At the r²SCAN+rVV10 level, cuprite red copper oxide shows a magnetic moment per formula unit of 0.00 μB.
At the vdW-DF-C09 level, FeCoF₄ (Cmmm, #65) (remark: another spin order may be lower) shows a total magnetic moment per formula unit of 1.48 μB.
At the SCAN level, MnV₂O₄ (Fd-3m, #227) shows a net moment of 3.00 μB/formula unit.
At the DFT (r2SCAN) level, Sc6ZnAlO2 (Fm-3m) shows a total spin moment of 0.00 μB per formula unit.
According to r²SCAN+rVV10, Ca4Y3ScTe8 (R-3m) has a net magnetic moment of 0.19 μB/formula unit.
According to PW91, Mn₂Al₂PbGe (P4mm, #99) (remark: another spin order may be lower) has a magnetic moment per formula unit of 3.28 μB.
At the DFT (r2SCAN) level, KSc₈Se₆S₆ (P-3m1, #164) shows a magnetic moment per formula unit of 0.00 μB.
At the DFT (r2SCAN) level, KTlCrO3 (Cmcm) shows a total spin moment of 0.00 μB/formula unit.
At the DFT (PBEsol) level, PtCo₃Pd (Imm2, #44) (remark: another spin order may be lower) shows a total magnetic moment of 6.01 μB/formula unit.
At the r²SCANh level, Si₂BP (I-42d, #122) shows a net magnetic moment of 0.00 μB per formula unit.
At the DFT (r2SCAN) level, kesterite-type CZGeS shows a total spin moment per formula unit of 0.00 μB.
At the DFT (r2SCAN) level, SrMg3In (I4mm) shows a total magnetic moment of 0.00 μB/formula unit.
At the DFT (r2SCAN) level, Li8Co7IrC32O32 (P-43m) shows a M_tot per f.u. of 0.00 Bohr magnetons.
According to DFT (r2SCAN), Gd2Ru2O7 (Fd-3m) has a magnetic moment of 0.00 μB per formula unit.
According to DFT (r2SCAN), FeNiB2 (Amm2) has a net moment per formula unit of 0.00 μB.
At the AM05 level, FeRh₂In (P4/mmm, #123) (remark: other calculations of this phase find no net moment) shows a magnetic moment of 4.26 μB per formula unit.